Simulation summary

r²SCAN predicts that NaAsSe$_{2}$ in P2/c, no. 13 has a total magnetic moment per formula unit of 0.00 μB.
PBE+U predicts that Ca$_{3}$Mn$_{4}$BiO$_{12}$ in Pm, no. 6 has a total spin moment per formula unit of 13.0 μB.
GGA-PBEsol gives IrMn in P4/mmm, no. 123 a net moment of 0.00 μB per formula unit.
r²SCAN predicts that Ga$_{2}$IrO$_{6}$ in P4$_{2}$/mnm, no. 136 has a net magnetic moment of 0.00 μB/formula unit.
r²SCAN gives CsTlSr2TiNb2O10 in Cc a net magnetic moment of 0.00 μB per formula unit.
r²SCAN gives VB$_{3}$ in P6/mmm, no. 191 a total spin moment of 0.00 μB/formula unit.
r²SCAN predicts that Ca2Mn2P3H in Cmcm has a magnetic moment of 0.00 μB/formula unit.
TM gives CrFePt2 in #119 a magnetic moment per formula unit of 0.41 μB.
r²SCAN predicts that lithium niobate-type MgTiO$_{3}$ has a net moment per formula unit of 0.00 μB.
r²SCANh predicts that Cs$_{7}$Li$_{4}$TlTa$_{4}$O$_{16}$ in Pm, no. 6 has a net magnetic moment of 0.00 μB per formula unit.
r²SCAN predicts that Mn$_{4}$P$_{6}$ON$_{12}$ in I-43m, no. 217 has a net magnetic moment of 0.00 μB per formula unit.
r²SCAN gives Cr$_{3}$CP in Cmcm, no. 63 a net magnetic moment per formula unit of 0.00 μB.